formula & space group & functional & result \\
\hline
rhombohedral KU(BO$_3$)$_2$ & R-3, No. 148 & r2SCAN+U & B–O nearest-neighbor distance 1.37 Å; U–O nearest-neighbor distance 2.15 Å; K–O nearest-neighbor distance 2.82 Å \\
rhombohedral Zn$_3$ScGaO$_6$ & R3m, No. 160 & r²SCAN & Ga–O nearest-neighbor distance 1.88 Å; Zn–O nearest-neighbor distance 1.95 Å; Sc–O nearest-neighbor distance 2.14 Å \\